DFT results

* P63/mmc Zr(0001) on Fm-3m Li3Sb(111): r²SCAN+rVV10 minimum interfacial distance 2.88 Å, interface dipole 1.82 eV